TiFe₂Zn (I4/mmm) by DFT-r2SCAN → unit cell volume (Z = 2) 105.4 Å³
Ni₃Si₈ (P-3m1) by DFT-r2SCAN → unit-cell volume (11 atoms) 164.7 Å³
NaFeGe2O6 (C2/c) by r2SCAN+U → cell volume V (40 atoms) 471.2 Å³, volume per atom 11.78 Å³
Zn₂Pd₆B (Fm-3m) by PET-MAD-S 1.6 (machine-learned potential) → unit-cell volume 506.4 Å³, number of atoms in the cell 36, volume per atom 14.07 Å³
ZrPtSi (F-43m) by SevenNet-0 (machine-learned potential) → cell volume V (Z = 4) 231.9 Å³, volume per atom 19.32 Å³
In₃AlSb₂Bi₂ (Cm) by DFT (LDA) → conventional cell volume 537.8 Å³, number of formula units Z 2
ScSi2 (Cmcm) by DFT-PBEsol → volume of the conventional unit cell (Z = 4) 194.3 Å³, volume per atom 16.19 Å³
GeSeH₂ (Cm) by rVV10 (remark: doubtful: it relaxed to a cell whose proportions differ from the given one's by over 8%) → volume of the conventional unit cell 165.7 Å³, number of formula units Z 2
Sb (I-43m) by r2SCAN+rVV10 → volume of the conventional unit cell (8 atoms) 328.2 Å³
PbLu₂Br₂ (R-3m) by r2SCAN+rVV10 → cell volume V (hexagonal axes) 446.4 Å³, number of atoms in the cell 15
ScSn₂SbS₆ (P2₁/c) by HSE06+D3 → unit-cell volume 891.2 Å³, number of atoms in the cell 40
V6Mo3TiCr2 (Immm) by DFT-r2SCAN → volume of the unit cell (Z = 2) 329.0 Å³